Computed values

Calculations on tetragonal V$_2$BiYO$_8$ in #119 with r²SCAN yield a cell volume V of 331.5 Å³ and a number of formula units Z of 2.
With r²SCAN, we obtain for Tl3HfF7 in R3m a unit cell volume (hexagonal axes) of 620.4 Å³ and a number of formula units Z of 3.
Calculations on orthorhombic Mn$_2$Ba$_3$O$_7$ in #44 with GGA-PBEsol yield a unit-cell volume of 320.6 Å³, a number of formula units Z of 2 and a volume per atom of 13.36 Å³.
Calculations on monoclinic SnThTl$_2$Te$_4$ in #13 with r2SCAN+rVV10 yield a volume of the conventional unit cell (Z = 2) of 571.4 Å³ and a volume per atom of 35.71 Å³.